Calculated properties

Q: What does revTPSS give for Mg₃Co₂Ga₇ (C2/c, monoclinic)?
A: The magnetic moment is 0.00 μB/formula unit.

Q: What does r²SCAN give for Ca3Ni8Pt (R-3m) (remark: the magnetic order is undecided)?
A: The magnetic moment is 3.18 μB/formula unit.

Task: estimate the HSE06 result for BaEu₂ZnO₅ (Pnma, orthorhombic) (remark: in its own antiferromagnetic order).
Answer: magnetic moment 0.00 μB/formula unit

Q: What does r²SCAN+rVV10 give for LiCuUTe₃ (P2₁/m, monoclinic)?
A: The magnetic moment is 0.00 μB/formula unit.

Q: What does r²SCAN give for Ca₃Al (Cmcm, orthorhombic)?
A: The magnetic moment is 0.22 μB/formula unit.

Q: What does r²SCAN+rVV10 give for C₃H₉Cl₂CuNO₂ (P2₁/c, monoclinic)?
A: The magnetic moment is 1.00 μB/formula unit.

Q: What does r²SCAN+rVV10 give for CsAgPuS₃ (Cmcm, orthorhombic)?
A: The magnetic moment is 4.00 μB/formula unit.

Task: estimate the r²SCAN result for CsCuVF₆ (C2/c, monoclinic).
Answer: magnetic moment 0.00 μB/formula unit